orthorhombic As2CuNiSr [No. 22] was studied in PBE, where its unit cell volume (Z = 4) equals 374.1 Å³. Within PET-OMAD-S (machine-learned potential), orthorhombic HfO2 [No. 29] is found to have a unit-cell volume of 131.1 Å³, a number of atoms in the cell of 12 and a volume per atom of 10.93 Å³.